Zr2WAl3 (space group R-3m, rhombohedral) by DFT-r2SCAN => ⟨q_Bader⟩(Zr) 1.24 e, ⟨q_Bader⟩(W) -3.95 e, ⟨q_Bader⟩(Al) 0.49 e